When BaB2S4 (space group Cc, No. 9) is calculated with DFT-r2SCAN, the total magnetic moment per formula unit is 0.00 μB.